Calculated properties

* La2CdIn (Fm-3m): r2SCAN In 5s orbital occupancy per atom 1.2, band center ε_5s − E_F of occupied In states -5.30 eV, In 5p orbital occupancy per atom 2.3, band center ε_5p − E_F of occupied In states -1.28 eV
* Zn4OS3 (P-43m): r2SCAN (remark: without LO-TO splitting) ω_max(Γ) 400 1/cm
* Al(SeH)Se (Pma2): r2SCAN+rVV10 E_f -0.62 eV per atom
* argyrodite Ag7PS6: r2SCAN K_0 49 GPa
* Ti5AgAl4 (P4/mmm): PET-MAD-S 1.6 (machine-learned potential) K_0 111 GPa
* SbH4Br (P4/nmm): HSE06+BSE lowest direct exciton binding energy 0.346 eV, real part of the complex refractive index at 589 nm with excitonic effects 2.280
* RhAs2 (P21/c): r2SCAN percentage change in lattice constant a for a volume change of 1% 0.33, percent change in lattice parameter b per 1% change in volume 0.29, relative change in cell parameter c (%) for a relative volume change of 1% 0.30
* Ga2Al3P3As2 (R3m): GFN1-xTB (tight binding) K_0 65 GPa
* TaRhIrAl (Pmmm): RPA@r2SCAN (remark: doubtful: it includes the strain energy of another functional's geometry) E_f -0.62 eV per atom
* C7H5Br2O2Re (P21/m): r2SCAN+rVV10 shifted to the HSE06 gap static refractive index n(0) 1.97, optical dielectric constant 3.90, real refractive index (589 nm) 2.05, optical birefringence (λ → ∞) 0.094, birefringence (λ = 589 nm) 0.110, Abbe number (ν_d) 15
* Au2ZnSn (Pmmn): r2SCAN L* (CIELAB colour) 85, CIE a* -2, b* value -4, C* value in CIELAB color space 5
* monoclinic HfO2 (P21/c), Sn on Hf's site next to Y on Hf's site: HSE06 complex binding energy for Sn_Hf[0] + Y_Hf[0] ⇌ (Sn_Hf-Y_Hf)[0] (energy released on pairing) 0.25 eV, complex binding energy for Sn_Hf[0] + Y_Hf[−1] ⇌ (Sn_Hf-Y_Hf)[−1] (energy released on pairing) 0.09 eV, complex binding energy for Sn_Hf[−2] + Y_Hf[−1] ⇌ (Sn_Hf-Y_Hf)[−3] (energy released on pairing) -0.36 eV